Within r2SCAN+rVV10, Al2TiS4 [P-3m1] (remark: the magnetic order is undecided) is found to have a maximum atomic magnetic moment μ_max of 1.18 Bohr magnetons, a saturation magnetic polarisation J_s of 0.00 T and a modulus of the electron spin polarization P(E_F) of 0.00 %.